Calculated properties

Formula; Space group; Method; Unit cell volume [Å³]; Number of formula units Z
cubic In₅LiO₈; F4̄3m; HSE06; 734.7; 4